Computed values

Crystal & Space group & Theory & Formation energy [eV per atom] \\
\hline
PtInSi & #166 & r²SCAN & -0.50 \\
GeNCl & #59 & r²SCAN+D4 & -0.34 \\